Computed values

Cs1 H4 I2 N1 [I4₁/amd, tetragonal] by r²SCAN+rVV10 => m*_DOS (electrons) 0.35 m_e, effective density of states in the conduction band at 300 K 5.3e+18 cm^-3, energy offset of the second conduction band from the first 0.85 eV, effective mass of a hole (m*h) 2.5 m_e, density of states effective mass of holes 6.6 m_e, effective density of states at the valence band edge at 300 K 4.3e+20 cm^-3
Ni1 O6 Pd1 Y2 [P2₁/c, monoclinic] by HSE06 => largest sphere-integrated Ni moment magnitude 1.66 μ_B